According to DD-RSH-CAM, the Nb_i defect in fergusonite lanthanum niobate (C2/c) has a double donor level (+1/+2) above E_v of 4.31 eV, a double donor level (+1/+2) below E_c of 2.28 eV, a donor level (0/+1) above E_v of 5.08 eV, a donor level (0/+1) below E_c of 1.50 eV, an acceptor level (-1/0) above E_v of 5.40 eV and an acceptor level (-1/0) below E_c of 1.19 eV.
According to r2SCAN, Pt2Au2Zn3 (C2/m) has a worst-axis ρ_0λ of 14.7 ×10⁻¹⁶ Ω m².